Calculated properties

[HSE06 + spin-orbit coupling] Nb2Ba4O9 (P6_3/m), p-type transport (remark: The holes are so heavy that they may hop rather than move in bands, which the calculation assumes): absolute Seebeck coefficient S(T = 600 K) at doping level N = 1e+18 cm⁻³ = 800 μV K⁻¹, absolute Seebeck coefficient S(T = 600 K) at doping level N = 1e+19 cm⁻³ = 602 μV K⁻¹, absolute Seebeck coefficient S(T = 600 K) at doping level N = 1e+20 cm⁻³ = 403 μV K⁻¹, absolute Seebeck coefficient S(T = 600 K) at doping level N = 1e+21 cm⁻³ = 205 μV K⁻¹
[HSE06 + spin-orbit coupling] Zn2SiS4 (I-42m), p-type transport: absolute Seebeck coefficient S(T = 600 K) at doping level N = 1e+18 cm⁻³ = 716 μV K⁻¹, absolute Seebeck coefficient S(T = 600 K) at doping level N = 1e+19 cm⁻³ = 518 μV K⁻¹, absolute Seebeck coefficient S(T = 600 K) at doping level N = 1e+20 cm⁻³ = 328 μV K⁻¹, absolute Seebeck coefficient S(T = 600 K) at doping level N = 1e+21 cm⁻³ = 170 μV K⁻¹
[r²SCAN + spin-orbit coupling] SnCaN2 (R-3m), electron transport: absolute Seebeck coefficient S(T = 600 K) at doping level N = 1e+18 cm⁻³ = -381 μV K⁻¹, absolute Seebeck coefficient S(T = 600 K) at doping level N = 1e+19 cm⁻³ = -193 μV K⁻¹, absolute Seebeck coefficient S(T = 600 K) at doping level N = 1e+20 cm⁻³ = -62 μV K⁻¹
[r²SCAN + spin-orbit coupling] PbHgNa2 (F-43m), p-type transport (remark: The undoped crystal's own electrons and holes change the coefficient by 10 μV/K or more up to 10²⁰ per cm³ at 300 K, up to 10²¹ at 600 K and up to 10²¹ at 900 K, and the second set's often at heavier doping and lower temperature too. Those values, of which some even have their sign reversed, hang on the overlap, and on giving electrons and holes the same relaxation time. r2SCAN can close a real gap. HSE06 gives these bands no gap): absolute Seebeck coefficient S(T = 600 K) at doping level N = 1e+18 cm⁻³ = -32 μV K⁻¹, absolute Seebeck coefficient S(T = 600 K) at doping level N = 1e+19 cm⁻³ = -32 μV K⁻¹, absolute Seebeck coefficient S(T = 600 K) at doping level N = 1e+20 cm⁻³ = -30 μV K⁻¹, absolute Seebeck coefficient S(T = 600 K) at doping level N = 1e+21 cm⁻³ = 19 μV K⁻¹
[HSE06 + spin-orbit coupling] chalcopyrite zinc tin nitride (I-42d), p-type transport: absolute Seebeck coefficient S(T = 600 K) at doping level N = 1e+18 cm⁻³ = 708 μV K⁻¹, absolute Seebeck coefficient S(T = 600 K) at doping level N = 1e+19 cm⁻³ = 510 μV K⁻¹, absolute Seebeck coefficient S(T = 600 K) at doping level N = 1e+20 cm⁻³ = 314 μV K⁻¹, absolute Seebeck coefficient S(T = 600 K) at doping level N = 1e+21 cm⁻³ = 137 μV K⁻¹
[r²SCAN + spin-orbit coupling] scheelite-type barium molybdate, p-type transport: absolute Seebeck coefficient S(T = 600 K) at doping level N = 1e+18 cm⁻³ = 837 μV K⁻¹, absolute Seebeck coefficient S(T = 600 K) at doping level N = 1e+19 cm⁻³ = 638 μV K⁻¹, absolute Seebeck coefficient S(T = 600 K) at doping level N = 1e+20 cm⁻³ = 440 μV K⁻¹, absolute Seebeck coefficient S(T = 600 K) at doping level N = 1e+21 cm⁻³ = 242 μV K⁻¹
[r²SCAN + spin-orbit coupling] wurtzite Ge0.5Si0.5 (P6_3mc), p-type transport (remark: The undoped crystal's own electrons and holes change the coefficient by 10 μV/K or more up to 10¹⁸ per cm³ at 600 K and up to 10¹⁹ at 900 K, and the second set's often at heavier doping and lower temperature too. Those values, of which some even have their sign reversed, hang on the gap, and on giving electrons and holes the same relaxation time. r2SCAN usually makes a gap too narrow. HSE06 gives these bands a gap of 0.91 eV): absolute Seebeck coefficient S(T = 600 K) at doping level N = 1e+18 cm⁻³ = 426 μV K⁻¹, absolute Seebeck coefficient S(T = 600 K) at doping level N = 1e+19 cm⁻³ = 293 μV K⁻¹, absolute Seebeck coefficient S(T = 600 K) at doping level N = 1e+20 cm⁻³ = 137 μV K⁻¹
[r²SCAN + spin-orbit coupling] Ga5O8H (P6_3mc), p-type transport: absolute Seebeck coefficient S(T = 600 K) at doping level N = 1e+18 cm⁻³ = 806 μV K⁻¹, absolute Seebeck coefficient S(T = 600 K) at doping level N = 1e+19 cm⁻³ = 608 μV K⁻¹, absolute Seebeck coefficient S(T = 600 K) at doping level N = 1e+20 cm⁻³ = 410 μV K⁻¹, absolute Seebeck coefficient S(T = 600 K) at doping level N = 1e+21 cm⁻³ = 215 μV K⁻¹
[r²SCAN + spin-orbit coupling] SnZnY (P6_3/mmc), electron transport (remark: The undoped crystal's own electrons and holes change the coefficient by 10 μV/K or more up to 10²¹ per cm³ at 300 K, up to 10²¹ at 600 K and up to 10²¹ at 900 K, and the second set's often at heavier doping and lower temperature too. Those values hang on the overlap, and on giving electrons and holes the same relaxation time. r2SCAN can close a real gap. HSE06 gives these bands no gap): absolute Seebeck coefficient S(T = 600 K) at doping level N = 1e+18 cm⁻³ = -22 μV K⁻¹, absolute Seebeck coefficient S(T = 600 K) at doping level N = 1e+19 cm⁻³ = -22 μV K⁻¹, absolute Seebeck coefficient S(T = 600 K) at doping level N = 1e+20 cm⁻³ = -23 μV K⁻¹, absolute Seebeck coefficient S(T = 600 K) at doping level N = 1e+21 cm⁻³ = -21 μV K⁻¹
[r²SCAN + spin-orbit coupling] ScSr2O3F (P4/nmm), electron transport: absolute Seebeck coefficient S(T = 600 K) at doping level N = 1e+18 cm⁻³ = -493 μV K⁻¹, absolute Seebeck coefficient S(T = 600 K) at doping level N = 1e+19 cm⁻³ = -297 μV K⁻¹, absolute Seebeck coefficient S(T = 600 K) at doping level N = 1e+20 cm⁻³ = -121 μV K⁻¹
[HSE06 + spin-orbit coupling] ordered In0.5Al0.5F2 (C2/c), p-type transport: absolute Seebeck coefficient S(T = 600 K) at doping level N = 1e+18 cm⁻³ = 644 μV K⁻¹, absolute Seebeck coefficient S(T = 600 K) at doping level N = 1e+19 cm⁻³ = 446 μV K⁻¹, absolute Seebeck coefficient S(T = 600 K) at doping level N = 1e+20 cm⁻³ = 248 μV K⁻¹, absolute Seebeck coefficient S(T = 600 K) at doping level N = 1e+21 cm⁻³ = 68 μV K⁻¹
[r²SCAN + spin-orbit coupling] titania-II, p-type transport: absolute Seebeck coefficient S(T = 600 K) at doping level N = 1e+18 cm⁻³ = 773 μV K⁻¹, absolute Seebeck coefficient S(T = 600 K) at doping level N = 1e+19 cm⁻³ = 575 μV K⁻¹, absolute Seebeck coefficient S(T = 600 K) at doping level N = 1e+20 cm⁻³ = 379 μV K⁻¹, absolute Seebeck coefficient S(T = 600 K) at doping level N = 1e+21 cm⁻³ = 201 μV K⁻¹
[HSE06 + spin-orbit coupling] Cu2SrO4 (I4_1/a), electron transport: absolute Seebeck coefficient S(T = 600 K) at doping level N = 1e+18 cm⁻³ = -729 μV K⁻¹, absolute Seebeck coefficient S(T = 600 K) at doping level N = 1e+19 cm⁻³ = -531 μV K⁻¹, absolute Seebeck coefficient S(T = 600 K) at doping level N = 1e+20 cm⁻³ = -334 μV K⁻¹, absolute Seebeck coefficient S(T = 600 K) at doping level N = 1e+21 cm⁻³ = -148 μV K⁻¹
[HSE06 + spin-orbit coupling] orthorhombic Ni2BaP4, electron transport: absolute Seebeck coefficient S(T = 600 K) at doping level N = 1e+18 cm⁻³ = 12 μV K⁻¹, absolute Seebeck coefficient S(T = 600 K) at doping level N = 1e+19 cm⁻³ = 12 μV K⁻¹, absolute Seebeck coefficient S(T = 600 K) at doping level N = 1e+20 cm⁻³ = 12 μV K⁻¹, absolute Seebeck coefficient S(T = 600 K) at doping level N = 1e+21 cm⁻³ = 11 μV K⁻¹
[HSE06 + spin-orbit coupling] claudetite (diarsenic trioxide), p-type transport: absolute Seebeck coefficient S(T = 600 K) at doping level N = 1e+18 cm⁻³ = 747 μV K⁻¹, absolute Seebeck coefficient S(T = 600 K) at doping level N = 1e+19 cm⁻³ = 549 μV K⁻¹, absolute Seebeck coefficient S(T = 600 K) at doping level N = 1e+20 cm⁻³ = 352 μV K⁻¹, absolute Seebeck coefficient S(T = 600 K) at doping level N = 1e+21 cm⁻³ = 164 μV K⁻¹
[HSE06 + spin-orbit coupling] Ca2ScNbO6 (P21/c), electrons: absolute Seebeck coefficient S(T = 600 K) at doping level N = 1e+18 cm⁻³ = -696 μV K⁻¹, absolute Seebeck coefficient S(T = 600 K) at doping level N = 1e+19 cm⁻³ = -500 μV K⁻¹, absolute Seebeck coefficient S(T = 600 K) at doping level N = 1e+20 cm⁻³ = -315 μV K⁻¹, absolute Seebeck coefficient S(T = 600 K) at doping level N = 1e+21 cm⁻³ = -158 μV K⁻¹
[HSE06 + spin-orbit coupling] HfCaSiO5 (C2/c), p-type transport: absolute Seebeck coefficient S(T = 600 K) at doping level N = 1e+18 cm⁻³ = 775 μV K⁻¹, absolute Seebeck coefficient S(T = 600 K) at doping level N = 1e+19 cm⁻³ = 576 μV K⁻¹, absolute Seebeck coefficient S(T = 600 K) at doping level N = 1e+20 cm⁻³ = 378 μV K⁻¹, absolute Seebeck coefficient S(T = 600 K) at doping level N = 1e+21 cm⁻³ = 179 μV K⁻¹
[HSE06 + spin-orbit coupling] ZnK4As2 (R-3m), electron transport: absolute Seebeck coefficient S(T = 600 K) at doping level N = 1e+18 cm⁻³ = -410 μV K⁻¹, absolute Seebeck coefficient S(T = 600 K) at doping level N = 1e+19 cm⁻³ = -219 μV K⁻¹, absolute Seebeck coefficient S(T = 600 K) at doping level N = 1e+20 cm⁻³ = -74 μV K⁻¹
[r²SCAN + spin-orbit coupling] ordered Mg0.5Zn0.5O (P3m1), electron transport: absolute Seebeck coefficient S(T = 600 K) at doping level N = 1e+18 cm⁻³ = -424 μV K⁻¹, absolute Seebeck coefficient S(T = 600 K) at doping level N = 1e+19 cm⁻³ = -232 μV K⁻¹, absolute Seebeck coefficient S(T = 600 K) at doping level N = 1e+20 cm⁻³ = -81 μV K⁻¹
[HSE06 + spin-orbit coupling] chalcopyrite-type LiPN2, p-type transport: absolute Seebeck coefficient S(T = 600 K) at doping level N = 1e+18 cm⁻³ = 753 μV K⁻¹, absolute Seebeck coefficient S(T = 600 K) at doping level N = 1e+19 cm⁻³ = 555 μV K⁻¹, absolute Seebeck coefficient S(T = 600 K) at doping level N = 1e+20 cm⁻³ = 359 μV K⁻¹, absolute Seebeck coefficient S(T = 600 K) at doping level N = 1e+21 cm⁻³ = 181 μV K⁻¹
[r²SCAN + spin-orbit coupling] Sr3Se2S (P-3m1), p-type transport: absolute Seebeck coefficient S(T = 600 K) at doping level N = 1e+18 cm⁻³ = 602 μV K⁻¹, absolute Seebeck coefficient S(T = 600 K) at doping level N = 1e+19 cm⁻³ = 406 μV K⁻¹, absolute Seebeck coefficient S(T = 600 K) at doping level N = 1e+20 cm⁻³ = 218 μV K⁻¹, absolute Seebeck coefficient S(T = 600 K) at doping level N = 1e+21 cm⁻³ = 76 μV K⁻¹
[HSE06 + spin-orbit coupling] α-calcium borohydride (Fddd), electron transport: absolute Seebeck coefficient S(T = 600 K) at doping level N = 1e+18 cm⁻³ = -532 μV K⁻¹, absolute Seebeck coefficient S(T = 600 K) at doping level N = 1e+19 cm⁻³ = -336 μV K⁻¹, absolute Seebeck coefficient S(T = 600 K) at doping level N = 1e+20 cm⁻³ = -154 μV K⁻¹, absolute Seebeck coefficient S(T = 600 K) at doping level N = 1e+21 cm⁻³ = -41 μV K⁻¹
[HSE06 + spin-orbit coupling] NiLa4O8 (Cmmm), electron transport: absolute Seebeck coefficient S(T = 600 K) at doping level N = 1e+18 cm⁻³ = -739 μV K⁻¹, absolute Seebeck coefficient S(T = 600 K) at doping level N = 1e+19 cm⁻³ = -540 μV K⁻¹, absolute Seebeck coefficient S(T = 600 K) at doping level N = 1e+20 cm⁻³ = -343 μV K⁻¹, absolute Seebeck coefficient S(T = 600 K) at doping level N = 1e+21 cm⁻³ = -149 μV K⁻¹
[HSE06 + spin-orbit coupling] BaGa2P4O14 (P-1), electron transport: absolute Seebeck coefficient S(T = 600 K) at doping level N = 1e+18 cm⁻³ = -499 μV K⁻¹, absolute Seebeck coefficient S(T = 600 K) at doping level N = 1e+19 cm⁻³ = -303 μV K⁻¹, absolute Seebeck coefficient S(T = 600 K) at doping level N = 1e+20 cm⁻³ = -128 μV K⁻¹